CsLiHgSe2 (space group Cmme), In substituting for Hg, 1 in 6 by DFT (LDA) => computed widest band gap in the vicinity of the Fermi level 1.191 eV, computed energy separation between the highest filled and lowest empty states 0.000 eV